{"formula": "Nb₂Rh₂InSb", "sg": "No. 122", "xc": "r2SCAN", "elastic constant C11 [GPa]": 254, "elastic constant C12 [GPa]": 124, "elastic constant C13 [GPa]": 125, "elastic constant C33 [GPa]": 252, "elastic constant C44 [GPa]": 69.3, "elastic constant C66 [GPa]": 70.0}
{"formula": "Mn₂CrO₆", "sg": "No. 162", "xc": "r²SCAN+U", "magnitude of the Cr quadrupole coupling constant [MHz]": 8.30, "frequency of the uppermost Cr NQR line [MHz]": 4.15, "main component V_zz of the EFG tensor at O [×10²¹ V/m²]": -6.93, "quadrupole asymmetry parameter for oxygen": 0.30, "magnitude of the O quadrupole coupling constant [MHz]": 4.29, "frequency of the uppermost O NQR line [MHz]": 1.27}
{"formula": "LaCoC2", "sg": "Cc", "xc": "r2SCAN", "vibrational Helmholtz energy A_vib at 50 K [meV atom⁻¹]": 72, "vibrational Helmholtz energy A_vib at 100 K [meV atom⁻¹]": 70, "vibrational Helmholtz energy A_vib at 200 K [meV atom⁻¹]": 59, "vibrational Helmholtz energy A_vib at 298 K [meV atom⁻¹]": 41, "vibrational Helmholtz energy A_vib at 600 K [meV atom⁻¹]": -49, "vibrational Helmholtz energy A_vib at 1000 K [meV atom⁻¹]": -223}
{"formula": "Nb4Ni2In5", "sg": "P2/m", "xc": "r2SCAN", "CIE 1976 lightness": 78, "CIE a*": 1, "yellowness (b*)": 2, "CIELAB chroma": 2}
{"formula": "potassium germyl", "sg": "No. 11", "case": "vacancy on the hydrogen sublattice, 2e (0.72, 0.25, 0.84), μ_i from equilibrium with the host's decomposition phases", "xc": "r²SCAN with HSE06 band edges", "remark": "From another starting structure this defect rearranged the whole cell, so a lower form exists, its energies are upper limits, and its levels may be wrong", "formation energy at the VBM for charge state +1 [eV]": 0.00, "formation energy at the VBM for charge state 0 [eV]": 0.77, "formation energy at the VBM for charge state -1 [eV]": 2.97}
{"formula": "Pb₂TeBr₂", "sg": "No. 166", "xc": "rVV10", "elastic stiffness constant C13 [GPa]": 18.03, "elastic stiffness constant C33 [GPa]": 27.61, "elastic stiffness constant C44 [GPa]": 14.05, "Poisson's ratio ν_H in the Hill approximation": 0.294}
{"formula": "YRuPO", "sg": "No. 129", "xc": "PBEsol", "volume per atom [Å^3/atom]": 15.2}
{"formula": "double perovskite Ca₂LuNbO₆", "xc": "r2SCAN", "remark": "without LO-TO splitting", "highest phonon wavenumber at q = 0 (without LO–TO splitting) [cm-1]": 777}
{"formula": "RuCo3", "sg": "P-6m2", "case": "(11-20) surface, 6.4 Å film", "xc": "PBEsol+DMFT", "largest persistent d-electron local moment in the paramagnet [μ_B]": 1.384, "max. instantaneous d moment [μ_B]": 1.798, "quasiparticle mass enhancement 1/Z": 2.930}
{"formula": "Ta₂Ag", "sg": "No. 69", "xc": "MACE-MPA-0 (machine-learned potential)", "remark": "without LO-TO splitting", "highest phonon wavenumber at q = 0 (without LO–TO splitting) [cm-1]": 148}
{"formula": "LiGeSe2", "sg": "P-1", "measured": "LiGeSe2 (triclinic): density = 4.255 g/cm³ (X-ray density)", "xc": "r2SCAN", "energy above hull (E_hull) [meV atom⁻¹]": 0.0, "atomisation energy per atom [eV/atom]": 3.37, "theoretical density [g/cm3]": 4.14}
{"formula": "ZnAlAsS", "sg": "No. 160", "xc": "r2SCAN", "electron band mass [m_0]": 0.20}